1. Zn2Pt3O8 (C2/m), n-type conduction: r2SCAN + spin-orbit coupling highest power factor normalised by the relaxation time at 300 K 20 ×10¹⁰ W/(m K² s), highest power factor normalised by the relaxation time at 600 K 41 ×10¹⁰ W/(m K² s), highest power factor normalised by the relaxation time at 900 K 50 ×10¹⁰ W/(m K² s)
2. SrGaSbO (P6_3mc), holes in the valence band: r2SCAN + spin-orbit coupling (S²σ/τ)_max at T = 600 K subject to abs(S) ≥ 100 μV/K 11 ×10¹⁰ W/(m K² s), (S²σ/τ)_max at T = 900 K subject to abs(S) ≥ 100 μV/K 18 ×10¹⁰ W/(m K² s)
3. ZrP2S6 (P42/m), holes: HSE06 + spin-orbit coupling highest power factor normalised by the relaxation time at 300 K 17 ×10¹⁰ W/(m K² s), highest power factor normalised by the relaxation time at 600 K 31 ×10¹⁰ W/(m K² s), highest power factor normalised by the relaxation time at 900 K 38 ×10¹⁰ W/(m K² s)
4. C4H6ClCuN10 (P2/c), holes: r2SCAN + spin-orbit coupling (remark: The undoped crystal's own electrons and holes change the coefficient by 10 μV/K or more up to 10¹⁸ per cm³ at 300 K, up to 10²⁰ at 600 K and up to 10²⁰ at 900 K, and the second set's often at heavier doping and lower temperature too. Those values hang on the gap, and on giving electrons and holes the same relaxation time. r2SCAN usually makes a gap too narrow. HSE06 gives these bands a gap of 1.34 eV; The holes are so heavy that they may hop rather than move in bands, which the calculation assumes) highest power factor normalised by the relaxation time at 300 K 9.6 ×10¹⁰ W/(m K² s), highest power factor normalised by the relaxation time at 600 K 9.4 ×10¹⁰ W/(m K² s), highest power factor normalised by the relaxation time at 900 K 8.2 ×10¹⁰ W/(m K² s)